{"compound": "Sc-Be-Zn compound Sc2BeZn3", "space_group": "No. 166", "method": "r²SCAN", "mean atomic volume [Å3/atom]": 15.6}